Computed values

TlTbS2 [R-3m], (0001) surface, ending in half a plane of Tl over S, from the bulk band edges; r2SCAN+rVV10 (remark: 4f levels left out); surface ionization energy: 4.1 eV
CaTaNO2 [I4/mcm]; GAM; hole mass (harmonic mean over directions): 0.400 m_e
GaSbO3 [R-3, no. 148]; rev-vdW-DF2; density: 5.26 g/cm³; energy above competing phases: 34 meV/atom
Nb5W [Cmmm]; r2SCAN; states at the Fermi level per eV per atom of its element (Nb 4d): 1.05; states at the Fermi level per eV per atom of its element (W 5d): 0.78